{"compound": "FeGaAl", "space_group": "I4mm", "system": "(110) surface, 10.7 Å film", "method": "HSE06", "computed bandgap [eV]": 0.00}
{"compound": "Pt₇Cu", "space_group": "Fm3̄m, #225", "system": "at 600 kelvin", "method": "r2SCAN", "remark": "metallic, and in good metals electrons carry most of the heat; by r2SCAN, their part is 76 W/(m K) at 300 K; the lattice part leaves out scattering by electrons, so may be too high", "κ_L [W m-1 K-1]": 2.4, "isotopically pure lattice thermal conductivity [W m-1 K-1]": 2.4, "polycrystalline lattice thermal conductivity (100 nm grain size) [W m-1 K-1]": 2.1, "phonon thermal diffusivity [mm²/s]": 0.85, "constant-volume volumetric heat capacity ρc_v [MJ/(m³ K)]": 2.76, "heat-capacity-weighted anharmonic linewidth (% of frequency)": 4.0}
{"compound": "Mg₃IrO₆", "space_group": "Ia3̄, #206", "method": "HSE06", "computed bandgap [eV]": 2.00}
{"compound": "I-42d AgAlTe2(110) on I-42d CuInTe2(110), fit 3", "method": "r²SCAN+rVV10", "W_sep [J/m²]": 0.31, "d_min across the interface [Å]": 2.34, "dipole at the interface [eV]": 0.07}
{"compound": "MgYNi₂Si₂", "space_group": "P3̄m1, #164", "method": "PET-OMat-S (machine-learned potential)", "elastic tensor component C44 [GPa]": 54.78, "Voigt-Reuss-Hill Poisson ratio ν_VRH": 0.266, "aggregate compressional wave velocity V_P [km/s]": 6.157, "transverse sound velocity v_t of the polycrystalline aggregate [km/s]": 3.475, "Debye temperature from elastic constants [K]": 458.9}
{"compound": "Sr₂MnPt₃As₄", "space_group": "P4̄m2, #115", "method": "r2SCAN", "mean atomic volume [A^3/atom]": 20.1}
{"compound": "IrCuB", "space_group": "Fdd2, #43", "method": "r2SCAN", "electronic DOS at the Fermi energy [per eV per atom]": 0.16}
{"compound": "BaAgScSe3", "space_group": "P21/m", "system": "N on Se's site, site 2e at 0.54 0.25 0.36", "method": "r²SCAN+rVV10 with HSE06 band edges", "transition level ε(0/-) measured from the VBM [eV]": 0.03, "transition level ε(0/-) measured down from the CBM [eV]": 1.39}
{"compound": "CaMg₈Hg₇Zn₁₆S₃₂", "space_group": "P4̄2m, #111", "method": "r²SCANh", "formation enthalpy [eV/atom]": -1.03}
{"compound": "Sc₄ZrN₄", "space_group": "I4/m, #87", "method": "r2SCAN", "rms atomic displacement of scandium per Cartesian direction at 298 K [Å]": 0.057, "rms atomic displacement of zirconium per Cartesian direction at 298 K [Å]": 0.058, "rms atomic displacement of nitrogen per Cartesian direction at 298 K [Å]": 0.064}
{"compound": "Ba8MgIn2", "space_group": "C2/m", "method": "r2SCAN", "electronic DOS at the Fermi energy [per eV per atom]": 0.72}
{"compound": "KCO₂N₆", "space_group": "P1̄, #2", "method": "r2SCAN", "formation enthalpy [eV/atom]": 0.00}
{"compound": "Ba₃MnO₅", "space_group": "I4/mcm, #140", "method": "r²SCAN+U", "m* of holes parallel to the (001) plane [m_e]": 5.0, "effective hole mass along the crystallographic c axis [m_e]": 1.5}
{"compound": "NaCl-type GaN (100) surface", "method": "r2SCAN", "E_vac − E_VBM [eV]": 4.77, "lab value": "GaN (P63mc): surface ionisation energy 7.5 eV (p-type; sum of electron affinity and band gap)"}
{"compound": "GaHf3N2", "space_group": "P63/mmc", "method": "r2SCAN", "bulk modulus [GPa]": 197}
{"compound": "Ag₅BiO₄ (101̄) surface", "space_group": "P2₁/c, #14", "system": "top layer half a layer of Ag, then O, O, Ag₂Bi, Ag₂O₄, Ag₂Bi, O, O, 4 Ag and O, from the bulk band edges", "method": "r2SCAN", "E_vac − E_VBM [eV]": 5.20}
{"compound": "YRh₂PtB", "space_group": "P4/mmm, #123", "method": "r2SCAN", "vibrational free energy at 50 K [meV/atom]": 40, "vibrational free energy at 100 K [meV/atom]": 36, "vibrational free energy at 200 K [meV/atom]": 17, "vibrational free energy at 298 K [meV/atom]": -11, "vibrational free energy at 600 K [meV/atom]": -140, "vibrational free energy at 1000 K [meV/atom]": -368}
{"compound": "Sr₃LaMn₂W₂O₁₂", "space_group": "P2₁, #4", "method": "r²SCAN+U", "largest local spin moment inside an integration sphere [Bohr magnetons]": 4.16, "average spin splitting in the highest 1 eV of occupied states [eV]": 0.020, "average spin splitting within 1 eV above the conduction band minimum [eV]": 0.010, "total energy of the lowest non-AM ordering minus that of the lowest AM ordering [meV per magnetic atom]": 0.5}
{"compound": "Ca3ScNi8", "space_group": "R3m", "method": "r2SCAN", "bulk modulus [GPa]": 112}
{"compound": "CrCo2Zn", "space_group": "P4/mmm", "method": "r2SCAN", "bulk resistivity times mean free path along the axis where the product is largest [×10⁻¹⁶ Ω m²]": 15.6}
{"compound": "Nb₄InAlC₂", "space_group": "P6̄m2, #187", "method": "r2SCAN", "electron-phonon resistivity at 300 K [μΩ-cm]": 23.0}
{"compound": "CaAg4Si2", "space_group": "Cmmm", "method": "r2SCAN", "mean atoms-in-molecules (AIM) charge on Ca [e]": 1.43, "mean atoms-in-molecules (AIM) charge on Ag [e]": -0.23, "mean atoms-in-molecules (AIM) charge on Si [e]": -0.26}
{"compound": "Er₅CoSb₂", "space_group": "Pnma, #62", "method": "r²SCAN+rVV10", "net moment of the non-4f electrons [μB per formula unit]": 0.31, "magnetization excluding 4f moments [T]": 0.018, "percent spin polarization at the Fermi level excluding 4f moments": 27}
{"compound": "C₁₈H₁₆BrS₈", "space_group": "P1̄, #2", "method": "r²SCAN+rVV10", "mean atoms-in-molecules (AIM) charge on C [e]": -0.15, "mean atoms-in-molecules (AIM) charge on H [e]": 0.07, "mean atoms-in-molecules (AIM) charge on S [e]": 0.29, "mean atoms-in-molecules (AIM) charge on Br [e]": -0.76}